DFT results

Compound	Space group	Functional	Result
TiCo2NiSi5	P3m1, no. 156	r²SCAN	unit cell volume (9 atoms) 118.7 Å³
Sr3Li2Mg2P4	P-3m1	PBEsol	unit cell volume (Z = 1) 242.6 Å³; volume per atom 22.05 Å³